DFT results

Compound, Symmetry, System, Functional, Remark, Result
I41/a HfGeO4(001) on R-3c InBO3(10-14), -, -, r2SCAN+rVV10 with HSE06 band edges, -, valence band step from InBO3 to HfGeO4 -0.57 eV; conduction band step from InBO3 to HfGeO4 0.91 eV
Ca3SbBO3, P63/mmc, "Tm on Ca's site, site 2b at 0 0 0.25, in the growth that favours it most", r2SCAN with HSE06 band edges, further charges may be stable, E_form at the VBM (q = +1) -0.55 eV; E_form at the VBM (q = 0) 1.98 eV; E_form at the VBM (q = -1) 5.44 eV